When ordered Hg0.5Cd0.5O (R-3m, rhombohedral) is calculated with derived from HSE06, and from the study of doping limits (r2SCAN, against HSE06's band edges), the span between the two doping limits is 3.19 eV.